Simulation summary

Within r2SCAN+rVV10, P₆Sn₂Sr₅ in Pbam, orthorhombic is found to have an average phonon frequency of the Sr atoms of 112 cm^-1, an average phonon frequency of the Sn atoms of 134 cm^-1 and an average phonon frequency of the P atoms of 230 cm^-1.
Within r2SCAN+SOC, laitakarite (Bi₄Se₃) in R-3m, rhombohedral (remark: The undoped crystal's own electrons and holes change the coefficient by 10 μV/K or more up to 10²⁰ per cm³ at 300 K, up to 10²⁰ at 600 K and up to 10²¹ at 900 K, and the second set's often at heavier doping and lower temperature too. Those values, of which some even have their sign reversed, hang on the overlap, and on giving electrons and holes the same relaxation time. r2SCAN can close a real gap. HSE06 gives these bands no gap) is found to have an intrinsic electrical conductivity divided by the relaxation time at 300 K of 33 ×10¹⁸ per Ω m s, an intrinsic electrical conductivity divided by the relaxation time at 600 K of 32 ×10¹⁸ per Ω m s and an intrinsic electrical conductivity divided by the relaxation time at 900 K of 35 ×10¹⁸ per Ω m s.
Measurements on Ba3Nb4O15Ti (tetragonal tungsten bronze, P4bm) find a refractive index of 2.448 (single crystal, at 435.8 nm, in the basal plane, least-beam deviation). Ba₃Nb₄O₁₅Ti in Pc, monoclinic was studied in r2SCAN shifted to the HSE06 gap, where its static index of refraction (electronic only) equals 2.17, its ε_∞ equals 4.73, its refractive index n (λ = 589 nm) equals 2.24, its birefringence in the long-wavelength limit equals 0.039, its birefringence value (Δn) at λ = 589 nm equals 0.043 and its reciprocal dispersive power equals 24.
chromium dihydride (CrH₂) in I4/mmm, tetragonal was studied in r²SCAN, where its Cr 3d PDOS at E_F (states/eV/Cr atom) equals 0.48 and its H 1s PDOS at E_F (states/eV/H atom) equals 0.023.
C₄H₁₄CaN₂O₇ in P-1, triclinic was studied in r2SCAN+rVV10, where its mean Bader atomic volume of calcium equals 11.9 Å^3, its mean Bader atomic volume of carbon equals 6.3 Å^3, its mean Bader atomic volume of oxygen equals 16.9 Å^3, its mean Bader atomic volume of nitrogen equals 13.8 Å^3 and its mean Bader atomic volume of hydrogen equals 3.8 Å^3.
Ce3CBi in Pm-3m was studied in r2SCAN+rVV10 (remark: the magnetic order is undecided), where its total magnetic moment per atom equals 0.58 μ_B/atom.
CdHgSe₂ in Cm, monoclinic (-0.75% isotropic strain within the (001) plane) was studied in GGA-PBEsol, where its minimum optical phonon frequency ω_min at the Γ point (imaginary modes negative) equals 20.72 cm^-1.
Within r2SCAN+U, MoNbO₆Sr₂ in C2/m, monoclinic is found to have a magnitude of C_Q(Nb) of 6.64 MHz, a highest ν_NQR(Nb) of 1.07 MHz, a principal component of the electric field gradient at the molybdenum site of -0.84 ×10²¹ V/m², a (V_xx − V_yy)/V_zz at the Mo site of 0.85, a magnitude of C_Q(Mo) of 0.447 MHz and a highest ν_NQR(Mo) of 0.121 MHz.